Computed values

| compound | space group | functional | result |
|---|---|---|---|
| KYMgTe3 | Cmcm | r2SCAN+rVV10 | normalized first moment of the occupied Te 5p projected density of states about the VBM -1.67 eV |
| CaCoLaNbO6 | Pc | r2SCAN+U | C44 88.1 GPa; C55 72.5 GPa; C66 56.0 GPa; C15 1.5 GPa; C25 -3.6 GPa; C35 3.0 GPa |